DFT results

Y2Ru2Zn in Immm, +1.2% shear deformation between [010] and [100] by GGA-PBEsol -> lowest q = 0 optical phonon frequency ν_opt (minus sign if imaginary) 113.1 cm-1
Ti3NbAl4 in Pm by HSE -> aggregate compressional wave velocity VP 7.369 km s⁻¹, transverse elastic wave velocity in the polycrystal 4.246 km s⁻¹, Debye characteristic temperature from elastic data 556.0 K
VNi2B4 in Immm by r²SCAN -> magnitude of CQ(Ni) 14.4 MHz, position of the highest-frequency peak in the nickel NQR spectrum 7.70 MHz
scheelite-type potassium periodate by HSE -> calculated direct band gap 4.61 eV, crystal density 3.55 g/cc, energy above the convex hull of competing phases 95 meV per atom [experiment: density = 3.62 g/cm³]
melt-quenched amorphous C56H33B11 (2.242 g/cc) by r²SCAN+rVV10 (remark: a learned potential made the glass; the glass is under strong stress) -> scalar pressure P 13.1 GPa
Ga2Te5 in Cmc21 by PET-OMat-S+D3(BJ) (machine-learned potential) -> lowest q = 0 optical phonon frequency ν_opt (minus sign if imaginary) 20.38 cm-1
InS in Pnnm by r²SCAN -> electron Fröhlich parameter αe 0.741, Eb (electron polaron) 24 meV, electron effective mass including polaronic renormalisation 0.43 m₀, hole Fröhlich parameter αh 0.880, hole polaron binding energy 29 meV, m* (hole polaron) 0.69 m₀
Ti6Sn2S in P-62m by r²SCAN -> D(EF) with spin-orbit interaction 0.75 per eV per atom
C13H14ClNO2S2 in P21 by r²SCAN+rVV10 -> electron DOS effective mass 7.6 m₀, effective density of states at the conduction band edge at room temperature 5.3e+20 cm^-3, energy of the next conduction band above the lowest one 0.00 eV, hole effective mass mh* 12 m₀, valence-band density-of-states effective mass 7.5 m₀, NV (300 K) 5.2e+20 cm^-3
Ti2W in I4/mmm by r²SCAN -> reflectance at 450 nm 51 %, reflectance at 550 nm 50 %, reflectance at 633 nm 56 %, reflectance at 650 nm 57 %
Rb2LiAlF6 in Fm-3m by r²SCAN -> modulus of rigidity (G) 18 GPa, elastic modulus 49 GPa
Ca2CuGa6 in P-3m1 by r²SCAN -> magnitude of CQ(Cu) 3.77 MHz, position of the highest-frequency peak in the copper NQR spectrum 1.89 MHz, electric field gradient Vzz at Ga -4.58 ×10²¹ V/m², EFG asymmetry parameter η at the Ga site 0.87, magnitude of CQ(Ga) 18.9 MHz, position of the highest-frequency peak in the gallium NQR spectrum 10.6 MHz
Ag4ICl3 in I-42m by r²SCAN+rVV10 -> electron effective mass in the ab plane 0.29 m₀, me* along c 0.28 m₀
melt-quenched amorphous 46Al2O3–54ZrO2 (mol%) by r²SCAN+rVV10 (remark: a learned potential made the glass; this method failed its lab check; its conductivities tend to be low) -> diffuson thermal conductivity (Allen-Feldman) at room temperature 1.16 W/(m K), thermal diffusivity α at room temperature 0.462 mm²/s
zinc telluride, +4.5% shear deformation between [001] and [110] by GGA-PBEsol -> elastic strain energy 5.703 meV per atom, stress in shear 1.450 GPa
YSc4Mg in P4/mmm by r²SCAN -> ε′(633 nm) -3.5, absorptive part ε2 of the complex permittivity for 633 nm light 17